Calculated properties

| compound | space group | system | method | remark | net magnetization [μB per atom] | observed |
|---|---|---|---|---|---|---|
| FeNa₂O₂ | No. 164 | - | TASK | not the ground state | 0.94 | - |
| La₂LiO₆Ru | No. 14 | - | SOGGA | not the ground state | 0.30 | - |
| MnCuCo4Sn2 | P4/mmm | +0.75% biaxial strain in the (001) plane | LDA | - | 0.61 | - |
| Co₅P₂Y₂ | No. 123 | +3% biaxial strain in the (001) plane | optB86b-vdW | - | 0.06 | - |
| Mn₁₂Nb | No. 119 | - | r2SCAN | - | 0.00 | - |
| Cr₄CuMnS₈ | No. 216 | - | r2SCAN | - | 1.14 | - |
| Co5GaC2 | Immm | +1% biaxial strain in the (001) plane | optPBE-vdW | - | 0.00 | - |
| CoFe2O4 | Imma | - | revPBE+D3 | D3 may have made this false | 0.43 | CoFe2O4 (spinel, Fd-3m): saturation moment per atom = 0.529 μB (0 K) |
| Cu₂F₅Ni | No. 63 | - | r2SCAN | - | 0.00 | - |
| CCrMoTa | No. 14 | - | r2SCAN | - | 0.34 | - |
| Cl₈H₂MnPb | No. 12 | - | r²SCAN+U+rVV10 | - | 0.00 | - |
| B₆NiSc₄ | No. 65 | - | r2SCAN | - | 0.00 | - |
| Mg₂Mo₃Na₃O₈ | No. 199 | - | r²SCAN+U | - | 0.00 | - |
| EuGeLi₂O₄ | No. 121 | - | r2SCAN | - | 0.88 | - |
| BaCuSb | No. 194 | - | r²SCAN+rVV10 | - | 0.00 | - |
| La₂SbTe | No. 166 | - | r²SCAN+rVV10 | - | 0.00 | - |
| NaMn3O8 | C2/m | - | r²SCAN+U | - | 0.50 | - |
| TaNb2O5 | P21/m | - | r2SCAN | - | 0.00 | - |
| InSi3Bi | P21/m | - | r²SCAN+rVV10 | - | 0.00 | - |
| Nb2Cu3Zn | P63/mmc | - | r2SCAN | - | 0.38 | - |
| Fe2CoRu | Fm-3m | - | r2SCAN | - | 2.25 | - |
| Al₃Co₄Si | No. 123 | at 2.5 GPa | LDA | - | 0.08 | - |
| NpNi2Si2 | I4/mmm | +2.25% biaxial strain in the (110) plane | PBEsol+SOC | - | 0.00 | - |
| Cu₄La₄Ni₈S₃SeSi₂₀Y₈ | No. 25 | - | r2SCAN | - | 0.00 | - |